r2SCAN meta-GGA gives DyScPtCu in #26 a conventional cell volume (8 atoms) of 159.0 Å³. r2SCAN+U gives Li3V2O5 in #70 a unit cell volume (Z = 16) of 1386 Å³. MACE-MPA-0 (machine-learned potential) gives Ga3N2P in #186 a unit cell volume (12 atoms) of 172.8 Å³ and a volume per atom of 14.40 Å³. GGA-PBEsol predicts that Sr4Mg2Sb3As in Cm has a cell volume V of 638.5 Å³ and a number of formula units Z of 2. GGA-PBEsol gives Mg2Cu in Fddd a conventional cell volume (48 atoms) of 845.8 Å³ and a volume per atom of 17.62 Å³. r2SCAN meta-GGA gives Gd2Al3Ge4 in #64 a unit-cell volume (Z = 4) of 699.1 Å³. PBE+D3(BJ) gives NbSnS4 in P2/m a unit cell volume of 126.2 Å³ and a number of formula units Z of 1. r2SCAN+U gives Fe3O4 in P21 a unit cell volume of 607.6 Å³ and a number of atoms in the cell of 56. GGA-PBEsol gives CaZrN2 in #166 a unit cell volume (hexagonal axes, 12 atoms) of 156.3 Å³. r2SCAN+rVV10 gives ScTi3Sb4 in #166 a unit-cell volume (hexagonal axes) of 1029 Å³ and a number of formula units Z of 6. BEEF-vdW predicts that YCd4O(BO3)3 in Cm has a volume of the conventional unit cell of 448.6 Å³ and a number of formula units Z of 2. r2SCAN meta-GGA predicts that Rb6Au4BrCl in #139 has a cell volume of 815.5 Å³, a number of atoms in the cell of 24 and a volume per atom of 33.98 Å³. r2SCAN+rVV10 predicts that CdZnHf2N4 in #160 has a unit-cell volume (hexagonal axes) of 320.9 Å³ and a number of formula units Z of 3. GGA-PBEsol predicts that Pb3SSeTe in P3m1 has a volume of the unit cell (6 atoms) of 174.2 Å³. PET-MAD-S 1.6 (machine-learned potential) predicts that HfSi2N4 in #160 has a volume of the conventional unit cell (hexagonal axes, 42 atoms) of 422.0 Å³ and a volume per atom of 10.05 Å³. r2SCAN+D3(BJ)-ATM gives SrCuInS3 in P21/m a conventional cell volume of 257.0 Å³ and a number of formula units Z of 2.